Q: What does OFR2 give for D022 ZrAl$_{3}$ (space group #139)?
A: The unit cell volume (Z = 2) is 138.0 Å³.

Q: What does r2SCAN+U give for LiNbO3-type MnSnO$_{3}$?
A: The unit cell volume (hexagonal axes, 30 atoms) is 354.6 Å³ and the volume per atom is 11.82 Å³.